Computed values

- Bi1 O6 Sr3 [P2$_1$/c]: DFT-r2SCAN unit cell volume (Z = 2) 321.8 Å³
- Cs1 F12 La1 Pb4 [C2]: DFT-r2SCAN unit cell volume 654.5 Å³, number of atoms in the cell 36
- Na5HfNb3O12 [P3]: DFT-r2SCAN unit cell volume (Z = 1) 260.4 Å³, volume per atom 12.40 Å³
- S1 Se1 W1 [P$\bar{3}$m1]: rev-vdW-DF2 unit cell volume (Z = 2) 115.6 Å³